Calculated properties

With r²SCAN, we obtain for ZrTi2Sb3 (Pmc21) a C11 of 147 GPa, a C12 of 62.8 GPa, a C13 of 67.8 GPa, a C22 of 128 GPa, a C23 of 62.2 GPa and a C33 of 134 GPa.
With r2SCAN+rVV10, we obtain for TiGeTe6 (#12) a C46 of -3.4 GPa.
Calculations on C12H14Cu3I3N4S (P-1) with r2SCAN+rVV10 yield a C24 of 6.2 GPa, a C25 of -2.0 GPa, a C26 of -4.5 GPa, a C34 of 3.4 GPa, a C35 of 1.2 GPa and a C36 of -3.0 GPa.
Calculations on CuAu5 (P4/mmm) with r²SCAN yield a C11 of 174 GPa, a C12 of 143 GPa, a C13 of 150 GPa, a C33 of 162 GPa, a C44 of 34.7 GPa and a C66 of 23.8 GPa.
Calculations on niobium vanadium carbide (Nb2VC2) (#12) with r²SCAN yield a C11 of 474 GPa, a C12 of 87.4 GPa, a C13 of 146 GPa, a C22 of 547 GPa, a C23 of 122 GPa and a C33 of 390 GPa.
Calculations on intermetallic La5Co2Ag (#140) with r²SCAN yield a C11 of 43.7 GPa, a C12 of 42.0 GPa, a C13 of 30.9 GPa, a C33 of 43.9 GPa, a C44 of 8.1 GPa and a C66 of 14.1 GPa.
With r2SCAN+rVV10, we obtain for CoTeSe2 (P21/m) a C44 of 14.4 GPa, a C55 of 14.0 GPa, a C66 of 7.1 GPa, a C15 of -1.6 GPa, a C25 of -3.2 GPa and a C35 of -10.8 GPa.
Calculations on intermetallic YNi2Zn3 (#191) with r²SCAN yield a C11 of 182 GPa, a C12 of 70.0 GPa, a C13 of 93.3 GPa, a C33 of 204 GPa and a C44 of 57.1 GPa.
With r²SCAN, we obtain for copper gallium germanide (Cu6GaGe) (#25) a C11 of 246 GPa, a C12 of 103 GPa, a C13 of 105 GPa, a C22 of 212 GPa, a C23 of 118 GPa and a C33 of 211 GPa.
With r²SCAN, we obtain for LaY3Ru (Cm) a C44 of 25.5 GPa, a C55 of 13.8 GPa, a C66 of 26.0 GPa, a C15 of -3.6 GPa, a C25 of -0.9 GPa and a C35 of 8.2 GPa.
Calculations on CaFe3Ti4O12 (Im-3) with r2SCAN+U yield a C11 of 397 GPa, a C12 of 127 GPa and a C44 of 99.8 GPa.
Calculations on vanadium tungsten silicide (VW2Si6) (#21) with r²SCAN yield a C44 of 164 GPa, a C55 of 168 GPa and a C66 of 181 GPa.